{"formula": "tetragonal CuSrSb2", "sg": "P4/nmm, tetragonal", "xc": "r2SCAN+rVV10", "DOS at the Fermi level [per eV per atom]": 0.45}
{"formula": "rhombohedral SnBaF6", "sg": "R-3, rhombohedral", "case": "neutral vacant barium site, Ba-rich chemical potentials", "xc": "DFT (r2SCAN)", "defect formation enthalpy ΔHf [eV]": 16.42}
{"formula": "monoclinic MnSr2TeO6", "sg": "P21/c, monoclinic", "xc": "DFT (r2SCAN)", "asymptotic Curie temperature [K]": -220}
{"formula": "trigonal Cd5MgS2Te4", "sg": "P3m1, trigonal", "xc": "DFT (PBEsol)", "elastic constant C33 [GPa]": 73.78, "elastic constant C44 [GPa]": 11.64, "Poisson's ratio (Voigt–Reuss–Hill average)": 0.360, "vL (polycrystal) [km s⁻¹]": 3.458, "transverse acoustic velocity vT in polycrystalline form [km s⁻¹]": 1.615, "Debye temperature from elastic constants [K]": 173.1}
{"formula": "orthorhombic WPuCsO6", "sg": "Imma, orthorhombic", "xc": "DFT (r2SCAN)", "valence-band separation Ev1 − Ev2 within the VBM spin channel [eV]": 0.00}
{"formula": "tetragonal GaNiSi", "sg": "P4/nmm, tetragonal", "xc": "DFT (r2SCAN)", "Ga NQCC (absolute value) [MHz]": 0.624, "highest ν_NQR(Ga) [MHz]": 0.312, "principal EFG component Vzz at the Si site [×10²¹ V/m²]": -0.22, "asymmetry parameter η of the Si EFG tensor": 0.00}
{"formula": "cubic AlIn3Sb4", "sg": "P-43m, cubic", "case": "substitutional oxygen on the antimony site", "xc": "r2SCAN+rVV10 with HSE06 band edges", "no-phonon line energy for hole trapping by the defect in charge state 0 [eV]": 0.43, "Franck–Condon relaxation energy on hole trapping by the 0 charge state [eV]": 0.15, "average vibrational quantum for hole capture by a center of charge 0 [meV]": 16, "HR factor S, lower limit (h⁺ capture, charge state 0)": 9.6, "classical nonradiative hole-trapping barrier (defect charge 0 before capture) [eV]": 0.13, "peak photon energy emitted if hole capture by the 0 charge state is radiative [eV]": 0.28}
{"formula": "tetragonal Zr8ZnN4", "sg": "I4/m, tetragonal", "xc": "DFT (r2SCAN)", "C11 [GPa]": 215, "C12 [GPa]": 133, "C13 [GPa]": 74.9, "C33 [GPa]": 315, "C44 [GPa]": 108, "C66 [GPa]": 54.8}
{"formula": "tetragonal AlGaZn14", "sg": "P4/mmm, tetragonal", "xc": "DFT (r2SCAN)", "Zn-3d N(EF) per eV per Zn atom": 0.010, "Ga-4s N(EF) per eV per Ga atom": 0.090, "Ga-4p N(EF) per eV per Ga atom": 0.38, "Al-3p N(EF) per eV per Al atom": 0.38}
{"formula": "monoclinic Ti2HfMg3N6", "sg": "C2/m, monoclinic", "xc": "mBEEF", "average volume per atom [Å3/atom]": 10.1}
{"formula": "TlInS2(0001)/SrZnF4(112) junction", "xc": "r2SCAN+rVV10 with HSE06 band edges", "valence band step from SrZnF4 to TlInS2 [eV]": 6.17, "conduction band step from SrZnF4 to TlInS2 [eV]": -0.705}
{"formula": "orthorhombic Au2AgCa3", "sg": "Cmmm, orthorhombic", "xc": "DFT (r2SCAN)", "average Bader volume of Ca [Å3]": 14.2, "average Bader volume of Ag [Å3]": 31.8, "average Bader volume of Au [Å3]": 34.7}